Simulation summary

* CaNi(SeO3)2 [P21/m]: r2SCAN+U density 4.60 g/cm³, energy above competing phases 36 meV/atom
* LiBi(IO3)4 [Cc]: r2SCAN+rVV10 density 5.71 g/cm³, energy above competing phases 11 meV/atom, cohesive energy 3.16 eV/atom
* La2Y3Sb3As [P63/mcm]: r2SCAN density 6.35 g/cm³, energy above competing phases 93 meV/atom, cohesive energy 4.73 eV/atom, states at Fermi level 0.72 per eV per atom
* RbLi2AlF6 [R-3]: r2SCAN density 2.89 g/cm³, cohesive energy 4.74 eV/atom
* potassium magnesium bromide (KMgBr3) [Pm, #6]: r2SCAN density 2.98 g/cm³
* CsSnIBr2 [P4/mbm, #127]: r2SCAN+rVV10 density 4.46 g/cm³, energy above competing phases 7 meV/atom, cohesive energy 2.99 eV/atom
* TiNb2Ru3 intermetallic [P4/mmm, #123]: r2SCAN density 9.719 g/cm³, mean distance to the nearest neighbour 2.693 Å, lattice constant a 3.070 Å, lattice constant c 9.733 Å, mean distance from the Nb site to its 14 nearest neighbours 2.912 Å
* lithium rhodium aluminum germanide (LiRh4AlGe2) [P4/mmm, #123]: r2SCAN density 9.38 g/cm³, energy above competing phases 42 meV/atom, cohesive energy 5.06 eV/atom, states at Fermi level 0.29 per eV per atom
* ZrPtBe2 intermetallic [Fm-3m, #225]: r2SCAN density 9.71 g/cm³, states at Fermi level 0.443 per eV per atom
* manganese copper phosphide (Mn3CuP2) [P-4m2, #115]: r2SCAN density 5.38 g/cm³, cohesive energy 3.80 eV/atom, states at Fermi level 0.337 per eV per atom
* LuNiCd5 intermetallic [C2/m, #12]: r2SCAN density 9.40 g/cm³, energy above competing phases 27 meV/atom, cohesive energy 2.21 eV/atom, states at Fermi level 0.34 per eV per atom
* RbLiCl2 [P4/nmm]: r2SCAN+rVV10 density 2.68 g/cm³, energy above competing phases 0 meV/atom, cohesive energy 3.47 eV/atom
* Ba3Ir(CN)3 [P-6, #174]: r2SCAN density 5.17 g/cm³, energy above competing phases 210 meV/atom, cohesive energy 5.62 eV/atom, states at Fermi level 0.40 per eV per atom
* NbSiAs [P4/nmm, #129]: r2SCAN density 6.69 g/cm³, cohesive energy 5.30 eV/atom, states at Fermi level 0.177 per eV per atom
* cesium iron chloride (Cs3FeCl5) [P2_1/m, #11]: r2SCAN+U+rVV10 density 3.81 g/cm³, energy above competing phases 29 meV/atom
* SrHBr [P4/nmm, #129]: r2SCAN density 4.28 g/cm³, energy above competing phases -46 meV/atom, cohesive energy 3.43 eV/atom [experiment: density = 4.24 g/cm³ (PbFCl type)]